Calculated properties

Compound, Space group, Functional, Remark, Result, experiment
Sr2SbF, Cmcm, "PET-MAD, harmonic, on a structure that the potential relaxed and DFT didn't", -, upper edge divided by lower edge of the lowest-frequency gap in the phonon spectrum computed with a machine-learning force field (1 without a gap) 1.09; zero-point vibrational energy (ZPVE) from a machine-learning interatomic potential 25.8 meV per atom; MLIP vibrational entropy S_vib at 298 K 156.0 J/(mol K), -
BaCaLa2O2F6, P4mm, "PBEsol, quasi-harmonic to first order, at constant pressure, with the electrons' part, if any", -, heat capacity at constant pressure at 300 K by PBEsol 277 J/(mol K), -
Ba2Pt6SiSb, C2/m, r2SCAN meta-GGA, -, distance to the convex hull 39 meV per atom; E_coh 5.34 eV/atom; density of states at the Fermi level 0.35 per eV per atom; bare linear specific-heat coefficient γb 8.2 mJ/(mol K²); density 11.76 g cm⁻³; formation energy with SOC -0.758 eV/atom, -
Li2SO4·H2O, P21, r2SCAN meta-GGA, -, phonon entropy Sph(50 K) 12 J/(mol K); phonon entropy Sph(100 K) 40 J/(mol K); phonon entropy Sph(200 K) 98 J/(mol K); phonon entropy Sph(298 K) 149 J/(mol K); phonon entropy Sph(600 K) 271 J/(mol K); phonon entropy Sph(1000 K) 378 J/(mol K), standard entropy = 39.1 cal/(mol K) for Li2SO4(H2O) (298 K)
TiTa2SiC4, R3m, PBEsol+DMFT, -, Sommerfeld coefficient γ 4.328 mJ/(mol K²), -
Y2RuPd, Fm-3m, r2SCAN meta-GGA, -, distance to the convex hull 42 meV per atom; E_coh 5.28 eV/atom; density of states at the Fermi level 0.40 per eV per atom; bare linear specific-heat coefficient γb 3.80 mJ/(mol K²); density 7.86 g cm⁻³, -
SrCaAl, Cmcm, r2SCAN meta-GGA, -, distance to the convex hull 39 meV per atom; E_coh 2.64 eV/atom; density of states at the Fermi level 0.69 per eV per atom; bare linear specific-heat coefficient γb 4.89 mJ/(mol K²); density 2.24 g cm⁻³, -
BiNi2TiO6, R3, "PET-OMat, harmonic, on a structure that the potential relaxed and DFT didn't", -, upper edge divided by lower edge of the lowest-frequency gap in the phonon spectrum computed with a machine-learning force field (1 without a gap) 1.02; zero-point vibrational energy (ZPVE) from a machine-learning interatomic potential 60.7 meV per atom; MLIP vibrational entropy S_vib at 298 K 203 J/(mol K), -
ErPdSi, Pmmn, r2SCAN meta-GGA, -, distance to the convex hull 0.0 meV per atom; density of states at the Fermi level 0.28 per eV per atom; bare linear specific-heat coefficient γb 2.01 mJ/(mol K²); density 9.17 g cm⁻³, -
non-crystalline Hf23.8Mg6.6Al6.2O63.4, -, r²SCAN+rVV10, a learned potential made the glass, vibrational entropy at 300 K 2.25 k_B per atom; phonon zero-point energy 71.7 meV per atom, -
Sr2Ir2In, Immm, r2SCAN meta-GGA, -, distance to the convex hull 20 meV per atom; E_coh 4.48 eV/atom; density of states at the Fermi level 0.37 per eV per atom; bare linear specific-heat coefficient γb 4.30 mJ/(mol K²); density 9.15 g cm⁻³; formation energy with SOC -0.419 eV/atom, -
NbV4W, F-43m, r2SCAN meta-GGA, -, distance to the convex hull 0.0 meV per atom; E_coh 5.59 eV/atom; density of states at the Fermi level 0.26 per eV per atom; bare linear specific-heat coefficient γb 3.66 mJ/(mol K²); density 9.14 g cm⁻³; formation energy with SOC -0.075 eV/atom, -
TiTeH2, R-3m, PBEsol+DMFT, -, Sommerfeld coefficient γ 2.200 mJ/(mol K²), -
CaGa6Al2, Immm, r2SCAN meta-GGA, -, distance to the convex hull 105 meV per atom; E_coh 3.05 eV/atom; density of states at the Fermi level 0.28 per eV per atom; bare linear specific-heat coefficient γb 6.03 mJ/(mol K²); density 4.85 g cm⁻³, -
Ti5MoC6, C2/m, r2SCAN meta-GGA, -, distance to the convex hull 18 meV per atom; E_coh 7.08 eV/atom; density of states at the Fermi level 0.31 per eV per atom; bare linear specific-heat coefficient γb 8.9 mJ/(mol K²); density 5.57 g cm⁻³, -
TiAgAl2, P4/mmm, PET-OMAD-S (machine-learned potential), -, softest optical mode frequency at q = 0 (negative if unstable) 93.09 cm^-1; average linear thermal expansion coefficient at 300 K 12.20 ×10⁻⁶ K⁻¹; Grüneisen parameter at 300 K 1.618; Cp at 300 K 92.88 J/(mol K); entropy at 298.15 K 116.52 J/(mol K), -